Simulation summary

At the PBEsol+SOC level, hexagonal CoNi5 (space group P-62m) shows an electronic density of states near the Fermi level (within about 0.2 eV) of 1.517 states/eV per atom, a highest spin moment of any atom of 1.786 Bohr magnetons and a maximum absolute site-resolved orbital moment m_orb of 0.074 Bohr magnetons. According to r2SCAN shifted to the HSE06 gap, monoclinic Sr2ThZrN4 (space group P2/m) has a calculated energy difference ΔE (absorption onset minus band gap) of 0.07 eV, a lowest photon energy with direct absorption coefficient α_dir ≥ 10 μm⁻¹ of 2.06 eV, a 589 nm absorption coefficient due to k-conserving transitions of 10 per μm and an ideal solar cell efficiency η (thickness L = 0.5 μm, direct absorption) of 28.4 %. According to r2SCAN, the (010) surface of M-type GdTaO4 (space group C2/c) (5.5 Å film) has a conduction band minimum below the vacuum level of 3.33 eV. According to r2SCAN, monoclinic Sc8PtCu2 (space group C2/m) has a g(EF) of 0.50 per eV per atom.